DFT results

Task: estimate the r2SCAN+rVV10 result for Al(001) on PtCoO2(01−12) (delafossite structure).
Answer: equilibrium interface separation deq 1.50 angstrom

Q: What does r2SCAN give for Nb3Te2 (P21/m, monoclinic)?
A: The bulk modulus B is 91 GPa.

Task: estimate the r2SCAN result for Ni2Pt (Cmcm).
Answer: Pt local moment 0.37 μ_B

Task: estimate the PBEsol result for Ba4RhP (C2/m, monoclinic).
Answer: formation energy per atom -0.46 eV/atom

Task: estimate the r2SCAN+rVV10 result for Cs2CdCrS4 (Fddd, orthorhombic).
Answer: hole effective mass along the b axis 6.1 m₀, hole effective mass along a 24 m₀ and hole mass parallel to the c-axis 43 m₀

Q: What does r2SCAN+SOC give for Ti2FePtSb2 (I-42d, tetragonal) (remark: The undoped crystal's own electrons and holes change the coefficient by 10 μV/K or more up to 10¹⁹ per cm³ at 900 K, and the second set's often at heavier doping and lower temperature too. Those values hang on the gap, and on giving electrons and holes the same relaxation time. HSE06 gives these bands a gap of 1.55 eV)?
A: The a-axis Seebeck coefficient αa (undoped, T = 600 K) is -112 uV/K, the a-axis Seebeck coefficient αa (undoped, T = 900 K) is 43 uV/K, the Seebeck tensor component Scc at 600 K without doping is -500 uV/K and the Seebeck tensor component Scc at 900 K without doping is -242 uV/K.

Q: What does r2SCAN give for MgZr3Zn4 (I4/mmm, tetragonal) (remark: metallic, and in good metals electrons carry most of the heat)?
A: The K/μ is 2.11, the longitudinal elastic wave velocity (vl) is 5.03 km/s, the transverse elastic wave velocity vt is 2.71 km/s, the vm is 3.03 km/s, the Debye temperature (ΘD) is 345 K and the minimum lattice thermal conductivity κ_min is 0.85 W m⁻¹ K⁻¹.

Q: What does r2SCAN give for the 121Sb Mössbauer resonance in Sr2Cu2SbAs (P-6m2, hexagonal)?
A: The Sb Mössbauer shift δ (w.r.t. InSb) is 2.09 mm/s, the antimony nuclear quadrupole coupling e²Qq is 0.14 mm/s, the antimony electric field gradient (Vzz) is -0.33 ×10²¹ V/m² and the EFG asymmetry (Sb) is 0.00.

Task: estimate the r2SCAN shifted to the HSE06 gap result for Mg(BF4)F (C2/c, monoclinic).
Answer: photon energy at which the direct absorption coefficient reaches 1 μm⁻¹ 10.05 eV, computed optical absorption onset relative to Eg 0.13 eV, photon energy at which the direct absorption coefficient reaches 10 μm⁻¹ 11.64 eV, absorption coefficient at 589 nm from direct transitions 0.00 per μm and ideal solar cell efficiency for a 0.5 μm thick absorber with direct absorption only 0.0 %

Q: What does r2SCAN give for CaCoZn (Cm, monoclinic)?
A: The Co–Co nearest-neighbor distance is 2.33 angstrom, the NN Co–Zn separation is 2.50 angstrom, the NN Ca–Co separation is 2.82 angstrom and the NN Ca–Zn separation is 2.87 angstrom.

Task: estimate the CHGNet 0.3.0 (machine-learned potential) result for L21 ScCu2In ((001) biaxial strain, ε = -2%).
Answer: strain energy 0.479 meV atom⁻¹ and average in-plane stress (tensile positive) -0.290 GPa

Task: estimate the HSE06+SOC result for holes in CaZn(CO3)2 (R-3).
Answer: maximum power factor per unit relaxation time (PF/τ) at room temperature 25 ×10¹⁰ W/(m K² s), maximum power factor per unit relaxation time (PF/τ) at 600 K 39 ×10¹⁰ W/(m K² s) and maximum power factor per unit relaxation time (PF/τ) at 900 K 46 ×10¹⁰ W/(m K² s)

Task: estimate the r2SCAN result for Ce3YN4 (Cmmm, orthorhombic).
Answer: yttrium electric field gradient (Vzz) 0.49 ×10²¹ V/m² and EFG asymmetry (Y) 0.98

Task: estimate the r2SCAN+rVV10 and r2SCAN result for In4S3 (Pnnm, orthorhombic).
Answer: electron Fröhlich parameter αe 0.606, electron polaron stabilization energy 14 meV, polaronic electron mass 0.19 m₀, hole Fröhlich parameter αh 1.02, h⁺ polaron binding energy 23 meV and hole polaron effective mass 0.46 m₀

Task: estimate the HSE06 result for a Se_{In} center in amorphous In2O3 (avg. over sites) (remark: this method failed its lab check; a learned potential made the glass).
Answer: U_eff (q = +2) -1.10 eV and U_eff (q = +1) 2.74 eV

Task: estimate the HSE06 with spin-orbit coupling where it matters, at 300 K result for wurtzite-derived cadmium germanium nitride.
Answer: electron density-of-states effective mass (HSE06) 0.18 m₀

Q: What does r2SCAN+rVV10 give for Ba4AlP4 (P42/nmc, tetragonal)?
A: The magnetic moment per atom is 0.10 μB per atom.

Task: estimate the r2SCAN result for BaFe2S3 (Pm).
Answer: normalized volume derivative of the magnetic moment, (V/M)(dM/dV) 0.20 and bulk modulus 38.2 GPa

Task: estimate the r2SCAN+rVV10 result for ordered GeSe0.5Te0.5 (R3m, rhombohedral) (+3% equibiaxial strain in (0001), other strain components zero).
Answer: computed lowest direct band-gap energy E_dir 1.240 eV

Task: estimate the r2SCAN result for Sr2Au2Al (Fdd2, orthorhombic).
Answer: Fermi-level DOS projected onto Sr 4d orbitals (per eV per Sr atom) 0.70, Fermi-level DOS projected onto Au 5d orbitals (per eV per Au atom) 0.077 and Fermi-level DOS projected onto Al 3p orbitals (per eV per Al atom) 0.83

Task: estimate the r2SCAN+U result for LiAc3Mn2O9 (P-3m1, trigonal).
Answer: Bader volume averaged over Li sites 2.7 Å3, Bader volume averaged over Mn sites 6.4 Å3, Bader volume averaged over Ac sites 19.4 Å3 and Bader volume averaged over O sites 11.7 Å3

Task: estimate the PBEsol+DMFT result for Fe3GeTe2 (FGT) (P63/mmc, hexagonal).
Answer: largest long-lived d-shell local moment in the paramagnetic state 2.007 μ_B and largest instantaneous d-shell moment m_inst 2.448 μ_B

Task: estimate the r2SCAN result for PrRu4As12 (Im-3, cubic).
Answer: plasma energy 1.61 eV, rms band velocity at the Fermi level 1.94 ×10⁵ m/s and ρλ 42.2 ×10⁻¹⁶ Ω m²

Task: estimate the r2SCAN+rVV10 result for Ba2YUS6 (P21/c, monoclinic).
Answer: electron DOS effective mass 4.8 m₀, effective density of states at the conduction band edge at room temperature 2.6e+20 cm^-3, energy separation to the next conduction band of the same spin 0.00 eV, DOS effective mass m*_DOS (holes) 26 m₀, VB effective density of states at room temperature 3.3e+21 cm^-3 and splitting between the top valence band and the next same-spin band 0.00 eV